## AlBiNi2O6 (space group Pbcm, no. 57)
r2SCAN+U+rVV10 results
net spin moment: 0.00 Bohr magnetons per atom

## F6FeNiRb (space group P312, no. 149)
r2SCAN+U results
net spin moment: 0.33 Bohr magnetons per atom

## MnNi7 (space group Fm-3m, no. 225)
HSE06 hybrid DFT results
remark: doubtful: the cells may be in different spin or electronic states, so their differences needn't come from the stated change
net spin moment: 1.18 Bohr magnetons per atom

## O8RuS2Tl (space group C2/m, no. 12)
r2SCAN meta-GGA results
net spin moment: 0.00 Bohr magnetons per atom